- Th₂CH₂ (P3̄m1): DFT-r2SCAN ε2^inter(0.5 eV) 18, ε2^inter(0.75 eV) 23, ε2^inter(1 eV) 21, ε2^inter(1.25 eV) 17, ε2^inter(1.5 eV) 15, ε2^inter(2 eV) 9.2
- ScRuRhSi₂ (I4̄m2): DFT-r2SCAN ε2^inter(0.5 eV) 18, ε2^inter(0.75 eV) 34, ε2^inter(1 eV) 20, ε2^inter(1.25 eV) 9.7, ε2^inter(1.5 eV) 16, ε2^inter(2 eV) 22
- CaZnGa (P-6m2): DFT-r2SCAN ε2^inter(0.5 eV) 6.2, ε2^inter(0.75 eV) 15, ε2^inter(1 eV) 20, ε2^inter(1.25 eV) 13, ε2^inter(1.5 eV) 22, ε2^inter(2 eV) 19
- SrMg₃Cu₂ (P6/mmm): DFT-r2SCAN ε2^inter(3 eV) 4.4, ε2^inter(5 eV) 2.4
- YZr2Ir3 (P4/mmm): DFT-r2SCAN ε2^inter(0.5 eV) 59, ε2^inter(0.75 eV) 41, ε2^inter(1 eV) 30, ε2^inter(1.25 eV) 26, ε2^inter(1.5 eV) 21, ε2^inter(2 eV) 16
- Ti₃MoB₄ (Pm): DFT-r2SCAN ε2^inter(0.5 eV) 48, ε2^inter(0.75 eV) 30, ε2^inter(1 eV) 23, ε2^inter(1.25 eV) 22, ε2^inter(1.5 eV) 23, ε2^inter(2 eV) 22
- MoNiPt₂ (I4/mmm): DFT-r2SCAN ε2^inter(0.5 eV) 56, ε2^inter(0.75 eV) 49, ε2^inter(1 eV) 42, ε2^inter(1.25 eV) 38, ε2^inter(1.5 eV) 36, ε2^inter(2 eV) 36
- Zr3NiIrCuAl3 (P-6): DFT-r2SCAN ε2^inter(0.5 eV) 21, ε2^inter(0.75 eV) 34, ε2^inter(1 eV) 40, ε2^inter(1.25 eV) 36, ε2^inter(1.5 eV) 35, ε2^inter(2 eV) 26